DFT results

When U3Cu4Ge4 (Immm) is calculated with the free ion's multiplets, the free f ion's effective moment at 300 K is 3.7 μB.
When SmAg4In (F-43m) is calculated with the free ion's multiplets, the free f ion's effective moment at 300 K is 1.6 μB.
When UNI (P4/nmm) is calculated with the free ion's multiplets, the free f ion's effective moment at 300 K is 3.7 μB.
When Eu2InN (Cmcm) is calculated with the free ion's multiplets, the free f ion's effective moment at 300 K is 7.9 μB.